First-principles data

formula	symmetry	system	measured	theory	surface EA [eV]
MgH2Se2O8	P21/c	(010) surface, ending in half a plane of O over Se, O, half a plane of O, O, H, Mg, H, O, 2 O, O, Se, Se, O, 2 O and O, from the bulk band edges	-	HSE06	5.36
monoclinic Gd2O3	C2/m	(010) surface, ending in Gd2O3 over Gd2O3, from the bulk band edges	Gd2O3 (Ia-3): surface electron affinity = 2.5 eV	HSE06	0.17